DFT results

## Sc2TaNbO8 (space group Cm)
LDA results
conventional cell volume: 318.6 Å³
number of formula units Z: 2

## δ′-LiAl3 (space group Pm-3m)
r2SCAN+rVV10 results
conventional cell volume (Z = 1): 63.80 Å³

## L12 NiPt3 (space group Pm-3m)
LDA results
conventional cell volume: 55.05 Å³
number of atoms in the cell: 4

## Li4OCl2 (space group I4/mmm)
PBEsol+D3 results
conventional cell volume: 179.7 Å³
number of atoms in the cell: 14

## CaCu3 (space group R-3m)
PBEsol results
conventional cell volume (hexagonal axes): 211.7 Å³
number of atoms in the cell: 12
volume per atom: 17.64 Å³

## 4H hexagonal elemental silver
r2SCAN+D3(BJ) results
conventional cell volume: 67.56 Å³
number of atoms in the cell: 4

## MoSSe (space group C2/m)
SevenNet-0+D3(BJ) (machine-learned potential) results
conventional cell volume: 453.0 Å³
number of formula units Z: 8

## MgGa2HfO6 (space group R3)
MACE-MPA-0 (machine-learned potential) results
conventional cell volume (hexagonal axes): 325.3 Å³
number of formula units Z: 3
volume per atom: 10.84 Å³

## TbNiC2 (space group Amm2)
PBEsol results
conventional cell volume (8 atoms): 94.47 Å³

## C10H10N4O (space group P-1)
r2SCAN+rVV10 results
conventional cell volume (Z = 2): 440.5 Å³
volume per atom: 8.810 Å³

## Ni4GeSi (space group Pmn21)
PBEsol results
conventional cell volume: 132.6 Å³
number of atoms in the cell: 12
volume per atom: 11.05 Å³

## GdMg3 (space group Fm-3m)
PBE results
conventional cell volume: 398.1 Å³
number of atoms in the cell: 16

## Ta2GaC MAX phase (space group P63/mmc)
GAM results
conventional cell volume: 112.2 Å³
number of formula units Z: 2
volume per atom: 14.02 Å³

## SrBe2P2 (space group P-3m1)
PET-OMat-S (machine-learned potential) results
conventional cell volume: 87.51 Å³
number of formula units Z: 1

## V3O7 (trivanadium heptaoxide) (space group C2)
r²SCAN results
conventional cell volume: 1388 Å³
number of atoms in the cell: 120

## HfSi3O8 (space group Cmmm)
PET-MAD-S 1.6+D3(BJ) (machine-learned potential) results
conventional cell volume (Z = 2): 213.0 Å³
volume per atom: 8.873 Å³